{"compound": "Ca4PtAg2", "space_group": "R-3m", "method": "DFT-r2SCAN", "⟨q_Bader⟩(Ca) [e]": 1.31, "⟨q_Bader⟩(Pt) [e]": -1.96, "⟨q_Bader⟩(Ag) [e]": -1.63}
{"compound": "Zr3CuAu2Al3", "space_group": "P-62m", "method": "DFT-r2SCAN", "avg. Bader vol. (Zr) [Å³]": 14.7, "avg. Bader vol. (Cu) [Å³]": 23.8, "avg. Bader vol. (Au) [Å³]": 29.9, "avg. Bader vol. (Al) [Å³]": 11.2}
{"compound": "ordered CdS0.75Te0.25", "space_group": "Cm", "method": "PET-MAD-S 1.6 (machine-learned potential)", "incompressibility [GPa]": 52}
{"compound": "CrAs2Se6", "space_group": "R3", "system": "(0001) plane strained biaxially by +2.4%", "method": "PBEsol+DMFT", "largest persistent d-electron local moment in the paramagnet [μ_B]": 2.747, "maximum instantaneous local moment of a d shell [μ_B]": 3.097}
{"compound": "α-phosphorus sesquisulfide", "space_group": "Pnma", "method": "r2SCAN0", "ΔEf [eV per atom]": -0.18, "experiment": "formation enthalpy -224.6 kJ/mol (298 K)"}
{"compound": "RhCo3Ni2", "space_group": "Amm2", "method": "SevenNet-0 (machine-learned potential)", "ΔEf [eV per atom]": 0.04}
{"compound": "wurtzite GaAs", "space_group": "P63mc", "method": "TPSSh", "strong-absorption onset (α = 10 μm⁻¹) [eV]": 2.587, "reflectance (589 nm) [%]": 32.91, "589 nm refractive index": 3.680, "589 nm extinction coefficient": 0.194, "193 nm refractive index": 1.552, "193 nm extinction coefficient": 2.954, "experiment": "GaAs (F-43m): refractive index 3.4 (at 1360 nm)"}
{"compound": "Mg2Au6Zn", "space_group": "P4_2/mnm", "method": "DFT-r2SCAN", "unscreened Drude plasma frequency ħω_p [eV]": 6.09, "minimum unscreened ħω_p over polarizations [eV]": 5.57, "−Re(ε)/Im(ε) at a wavelength of 633 nm": 1.9, "solar absorptance of an opaque sample [%]": 19, "daylight transmission at 10 nm thickness [%]": 33, "spectral width of the hyperbolic regime [eV]": 0.00}
{"compound": "InTeBr", "space_group": "P21/c", "system": "holes", "method": "HSE06+SOC", "Seebeck coefficient at 300 K and a carrier concentration of 1e+18 cm⁻³ [uV/K]": 452, "Seebeck coefficient at 300 K and a carrier concentration of 1e+19 cm⁻³ [uV/K]": 260, "Seebeck coefficient at 300 K and a carrier concentration of 1e+20 cm⁻³ [uV/K]": 104, "Seebeck coefficient at 300 K and a carrier concentration of 1e+21 cm⁻³ [uV/K]": 36}
{"compound": "tetragonal PbTiO3(210)/β-BeO2H2(011) interface", "method": "r2SCAN+rVV10", "interfacial work of separation [J/m2]": 1.11, "minimum distance across the interface d_min [angstrom]": 1.56, "dipole-induced potential shift at the interface [eV]": 0.02}
{"compound": "Rb2CuI2Cl2", "space_group": "Cmce", "method": "r2SCAN+rVV10 shifted to the HSE06 gap", "static index of refraction (electronic only)": 1.98, "electronic contribution to the dielectric constant": 3.92, "589 nm refractive index": 2.08, "optical anisotropy Δn in the long-wavelength limit": 0.271, "birefringence value (Δn) at λ = 589 nm": 0.469, "direct absorption edge (α = 1 μm⁻¹) [eV]": 1.97}
{"compound": "CrFe2Rh", "space_group": "I-4m2", "method": "MACE-MPA-0 (machine-learned potential)", "G_Hill [GPa]": 82.91, "Hill-averaged Young's modulus [GPa]": 210.4, "c11 [GPa]": 217.7, "c12 [GPa]": 111.1, "c13 [GPa]": 123.7, "c33 [GPa]": 215.3}
{"compound": "BaPt2GaGe", "space_group": "P4/nmm", "method": "DFT-r2SCAN", "product of resistivity and electron mean free path along the least favourable axis [×10⁻¹⁶ Ω m²]": 30.0}
{"compound": "KNiIrF6", "space_group": "Imma", "method": "r2SCAN+U", "ΔEf [eV per atom]": -2.16}
{"compound": "Ta6Cr7", "space_group": "R-3m", "method": "DFT-r2SCAN", "Fermi-level DOS projected onto Ta 5d orbitals (per eV per Ta atom)": 0.52, "Fermi-level DOS projected onto Cr 3d orbitals (per eV per Cr atom)": 0.89}
{"compound": "H2Si2CO3", "space_group": "R3m", "method": "r2SCAN+rVV10", "magnetic moment per atom [μB per atom]": 0.00}